At the r2SCAN + SOC level, Ge₂TeSe in Pmc2₁, orthorhombic (remark: The undoped crystal's own electrons and holes change the coefficient by 10 μV/K or more up to 10¹⁹ per cm³ at 600 K and up to 10²⁰ at 900 K, and the second set's often at heavier doping and lower temperature too. Those values hang on the gap, and on giving electrons and holes the same relaxation time. r2SCAN usually makes a gap too narrow. HSE06 gives these bands a gap of 0.36 eV) shows an intrinsic carrier concentration at room temperature of 7e+16 cm⁻³, an intrinsic carrier concentration at 600 K of 3.7e+18 cm⁻³ and an intrinsic carrier concentration at 900 K of 2e+19 cm⁻³.
According to r2SCAN, La₅Ir₂AgIn₂ in P4/mbm, tetragonal has a volume of 28.8 Å3/atom.
At the r2SCAN + SOC level, AgMn₂Se₄ in P2/m, monoclinic shows an Ag orbital magnetic moment (spin quantization axis along b) of 0.008 Bohr magnetons.
According to N12, KCdSbCl₆ (11-20) in P312, trigonal (slab thickness = 3.4 Å) (remark: doubtful: it includes the strain energy of another functional's geometry) has a specific surface energy of 0.12 J/m².
According to r2SCAN+rVV10, C9H24Ga2N2 in P2/c has an effective electron mass in the b direction of 0.67 m_0, an electron effective mass m_e* at 16° from a of 0.69 m_0 and an effective mass of electrons at an angle of 16° to the normal of the ab plane of 0.83 m_0.
According to PET-OMAD-S (machine-learned potential), HfTiS₂ in Imm2, orthorhombic has an excess enthalpy over a mechanical mixture of P-6m2 TiS and P-6m2 HfS of 23.31 meV atom⁻¹.
At the r2SCAN level, the Va_Pt (q = 0) defect (site 2 of 5) in ScHf₃Pt₁₂ in P4/mmm, tetragonal (simulation box of 32 atoms) shows an electronic density of states near the Fermi level (within about 0.4 eV) of 0.315 states/eV per atom.
According to r2SCAN, LaAcBeS4 in Imma has a volume of 26.1 Å3/atom.
At the r2SCAN level, KAgGaF₆ in C2, monoclinic shows a convex hull distance ΔE_hull of 44 meV atom⁻¹, a cohesive energy (E_coh) of 3.73 eV atom⁻¹ and a ρ of 3.73 g/cm^3.
At the PBEsol level, Au substituting for Cu in Y5CuTe4 in I4/m (1 in 4) shows an electronic density of states near the Fermi level (within about 0.4 eV) of 0.553 states/eV per atom.
At the r2SCAN level, Ba₃ZnIrO₆ in C2/c, monoclinic (absolute temperature 300 K) shows a κ_lat (a axis) of 2.5 W m⁻¹ K⁻¹, a lattice thermal conductivity along the b axis of 2.1 W m⁻¹ K⁻¹ and a c-axis lattice thermal conductivity of 2.1 W m⁻¹ K⁻¹.
According to PBEsol, Al₂Se₃S₂ in Cm, monoclinic (-2% uniaxial strain parallel to [010]) has an electron band mass of 0.58 m_0.
At the r2SCAN level, LaNi₂Sn in Pmma, orthorhombic shows a compression modulus of 77 GPa.
According to r2SCAN, Ho₂Ni₂In in P4/mbm, tetragonal has an imaginary dielectric function ε_2 (interband only) at 3 eV of 12 and an imaginary dielectric function ε_2 (interband only) at 5 eV of 6.8.
At the PBE0 level, the Va_Zr defect in monoclinic zirconia (remark: the host may rearrange around v_Zr(0); the host may rearrange around v_Zr(-1); v_Zr can rearrange into a lower defect) shows a charge-state transition level (1−/0) referenced to the VBM of 2.34 eV.
At the r2SCAN level, the (Mg_Ti–Mg_Ti) defect complex in rutile titanium dioxide (remark: sensitive to the host's soft mode; Mg_Ti–Mg_Ti(-4) may not be converged) shows a metastable charge-state transition level (4−/3−) referenced to the VBM of -0.28 eV.
According to PBEsol, Al₇P₅As₂ in R3m, rhombohedral has a calculated E_g (direct) of 2.072 eV.
At the r2SCAN+U level, PaNbMoO6 in P-31c shows an electron DOS effective mass of 3.1 m_0, an effective DOS N_c (T = 300 K) of 1.4e+20 cm⁻³, a separation between the lowest conduction band and the next one of the same spin of 0.14 eV, a hole effective mass m_p* of 2.2 m_0, a m_h* (DOS) of 2.9 m_0 and a valence band effective density of states N_v at room temperature of 1.2e+20 cm⁻³.
At the r2SCAN level, Pd₃PtNi₆ in Cm, monoclinic (Cm ordering, 41% unlike pairs) shows a volume of 12.6 Å3/atom.
At the r2SCAN level, KLiIn2Se4 in I-4 shows an electron band mass of 0.27 m_0.
According to r2SCAN, BaPd₃Ag₂ in P6/mmm, hexagonal has an occupation n_5p per Ba atom of 6.0, an occupied Ba 5p band centre relative to E_F of -13.36 eV, an occupation n_4d per Pd atom of 9.5, an occupied Pd 4d band centre relative to E_F of -2.05 eV, an occupation n_4d per Ag atom of 9.8 and an occupied Ag 4d band centre relative to E_F of -4.63 eV.
At the r2SCAN+D3(BJ) level, the Va_Hf (q = 0) defect (next to 2 C and 3 N) in Hf₈C₄N₃ in C2/m, monoclinic (simulation box of 30 atoms) shows an electronic density of states near the Fermi level (within about 0.4 eV) of 0.208 states/eV per atom.
At the r2SCAN level, TiMo4Co3 in R-3m shows an E_f of 0.03 eV atom⁻¹.
According to r2SCAN, Sr₃Zn₂Si₃ in Cmcm, orthorhombic has an imaginary dielectric function ε_2 (interband only) at 0.5 eV of 14, an imaginary dielectric function ε_2 (interband only) at 0.75 eV of 17, an imaginary dielectric function ε_2 (interband only) at 1 eV of 16, an imaginary dielectric function ε_2 (interband only) at 1.25 eV of 12, an imaginary dielectric function ε_2 (interband only) at 1.5 eV of 13 and an imaginary dielectric function ε_2 (interband only) at 2 eV of 13.